Within DFT (r2SCAN), In2Au5Pd5 [C2/m, no. 12] is found to have a volume of the unit cell (Z = 2) of 401.0 Å³.
OsFrF6 [R-3m, no. 166] was studied in MS-B86bl, where its unit cell volume (hexagonal axes, Z = 3) equals 552.9 Å³.
AuBa2O2F [R-3m, no. 166] was studied in DFT-PBEsol, where its cell volume (hexagonal axes, 18 atoms) equals 393.8 Å³.
Within SCAN+rVV10, CaSrBa2O4 [P4/mmm, no. 123] is found to have a conventional cell volume of 148.1 Å³ and a number of atoms in the cell of 8.
AlKS2 [I-42d, no. 122] was studied in PET-OMAD-S+D3(BJ) (machine-learned potential), where its volume of the unit cell (16 atoms) equals 371.9 Å³.
Within DFT (r2SCAN), Be4NiTi [Cmmm, no. 65] is found to have a volume of the unit cell of 117.7 Å³ and a number of formula units Z of 2.
Within PET-MAD-S 1.6 (machine-learned potential), VRh4Pt4 [I4/mmm] is found to have a volume of the unit cell (18 atoms) of 257.3 Å³.
Within hybrid DFT (HSE06), Au2BaBP [I4mm, no. 107] is found to have a unit cell volume of 230.4 Å³ and a number of atoms in the cell of 10.
Within r2SCAN+U, Ti2Zn2O5 [Cm, no. 8] is found to have a conventional cell volume of 1676 Å³ and a number of atoms in the cell of 144.
Within HSE06+D3, TiSe2Br2 [C2/m, no. 12] is found to have a unit cell volume of 519.4 Å³ and a number of formula units Z of 4.
Within DFT (r2SCAN), HfGe2Si3N8 [Pm] is found to have a unit cell volume (Z = 1) of 167.6 Å³.
Within PET-MAD-S 1.6 (machine-learned potential), BeTe [P42/mnm, no. 136] is found to have a unit cell volume of 190.4 Å³, a number of atoms in the cell of 8 and a volume per atom of 23.80 Å³.